* Zr5Au3 [P4/mmm]: r²SCAN ΔHf -0.5 eV atom⁻¹
* titanium silicide (Ti10Si7) [No. 162]: r²SCAN ΔHf -0.8 eV atom⁻¹
* calcium platinum aluminum germanide (Ca3PtAl3Ge2) [No. 189]: r²SCAN ΔHf -0.8 eV atom⁻¹
* scandium hafnium zirconium nitride (Sc2Hf3Zr3N8) [No. 69]: PET-OMat-S (machine-learned potential) ΔHf -1.9 eV atom⁻¹
* lithium copper telluride (LiCuTe) [No. 129]: r²SCAN ΔHf -0.6 eV atom⁻¹
* TaW2CN2 [No. 38]: BLYP (remark: doubtful: it includes the strain energy of another functional's geometry) ΔHf -0.5 eV atom⁻¹